DFT results

Within r2SCAN, KH₄C₂PO₆ [P2₁] (remark: signs depend on the cell's orientation) is found to have a second-harmonic coefficient (d22) of 0.11 pm/V, a second-harmonic coefficient (d23) of 0.08 pm/V, a second-harmonic coefficient (d16) of 0.08 pm/V and a second-harmonic coefficient (d14) of -0.03 pm/V.